DFT results

## MnRhPdIn (I-4m2)
r2SCAN+rVV10 results
density: 10.19 g/cm³
energy above competing phases: -8 meV/atom
cohesive energy: 4.66 eV/atom
states at Fermi level: 0.16 per eV per atom

## tetragonal Cs2CeI6 (P4/mnc, No. 128)
DFT (PBE) results
density: 4.20 g/cm³
energy above competing phases: -48 meV/atom
cohesive energy: 2.92 eV/atom

## tetragonal AlBP2 (P-4m2, No. 115), -2.25% biaxial strain in the (110) plane
PET-OMat-S (machine-learned potential) results
lowest optical phonon at the zone centre (negative if imaginary): 190.1 cm⁻¹

## rhombohedral CaNiF6 (R-3m, No. 166), temperature: 300
PET-OMat, anharmonic (SCPH), static frequency at 300 K (on a structure that the potential relaxed and DFT didn't) results
static frequency of the lowest optical mode at Γ at 300 K by SCPH in a learned potential: -30 cm⁻¹